Computed values

## hexagonal UPt3
r²SCAN results
interband ε2 (3 eV): 19
interband ε2 (5 eV): 16

## Ca2LaInSe4 (P2/m, No. 10)
r²SCAN+rVV10 results
mean phonon frequency: 120 cm-1
Debye temperature of the mean phonon frequency: 231 K
widest phonon gap: 0 cm-1
zero point energy: 22.4 meV/atom
isochoric specific heat at 298 K: 0.297 J/(g K)

## Ba8AgBi5 (I-4, No. 82)
r²SCAN+rVV10 results
electron mass (in the ab plane): 8.2 m_e
electron mass (along c): 0.55 m_e

## C8H8Cl3N3O4S2 (P-1, No. 2)
r²SCAN+rVV10 shifted to the HSE06 gap results
refractive index at long wavelengths: 1.77
electronic permittivity: 3.14
refractive index at 589 nm: 1.81
birefringence at long wavelengths: 0.274
birefringence at 589 nm: 0.323
Abbe number: 24

## CoSb2O6 (P-31m, No. 162)
HLE16 results
remark: not the ground state; doubtful
mean electron effective mass: 3.72 electron masses

## ZrRuAl (Cmcm, No. 63)
r²SCAN results
bulk modulus: 163 GPa

## SrNi2Si2N (I4/mmm, No. 139)
r²SCAN results
bulk modulus: 135 GPa

## RuN2 (Pnnm)
r²SCAN results
interband ε2 (3 eV): 12
interband ε2 (5 eV): 11